Within DFT-PBEsol, ordered Mg0.8Zn0.2Te [I-4m2, tetragonal] (remark: without LO-TO splitting) is found to have a highest zone-center phonon frequency of 289 cm⁻¹.
Within optB88-vdW, LiScI4 [P2/m, monoclinic] (remark: without LO-TO splitting) is found to have a highest zone-center phonon frequency of 276 cm⁻¹.
Cr6SnP [Pm-3, cubic] was studied in DFT-HSE06 (remark: without LO-TO splitting), where its highest zone-center phonon frequency equals 374 cm⁻¹.
Within DFT-r2SCAN, Mo2RhNi [P4/mmm, tetragonal] (remark: without LO-TO splitting) is found to have a highest zone-center phonon frequency of 218 cm⁻¹.
MgAgScTe3 [Cm] was studied in HSE03 (remark: without LO-TO splitting), where its highest zone-center phonon frequency equals 256 cm⁻¹.
ordered HgS0.2Se0.8 [I4/mmm, tetragonal] was studied in DFT-PBEsol (remark: without LO-TO splitting), where its highest zone-center phonon frequency equals 197 cm⁻¹.
Within DFT (LDA), CsKPdH2 [I4mm, tetragonal] (remark: without LO-TO splitting) is found to have a highest zone-center phonon frequency of 1783 cm⁻¹.
TaMo2Mn [Immm, orthorhombic] was studied in DFT-HSE06 (remark: without LO-TO splitting), where its highest zone-center phonon frequency equals 289 cm⁻¹.
Within DFT (LDA), chalcopyrite AgTlSe2 (remark: without LO-TO splitting) is found to have a highest zone-center phonon frequency of 188 cm⁻¹.
Within DFT-PBEsol, CoAuCu2In8 [I4/mmm, tetragonal] (remark: without LO-TO splitting) is found to have a highest zone-center phonon frequency of 204 cm⁻¹.
Within MACE-MPA-0 (machine-learned potential), Ni7Ga3 [C2/m] (remark: without LO-TO splitting) is found to have a highest zone-center phonon frequency of 253 cm⁻¹.
Within r2SCAN+U, LuMoO4 [C2/c] (remark: without LO-TO splitting) is found to have a highest zone-center phonon frequency of 808 cm⁻¹.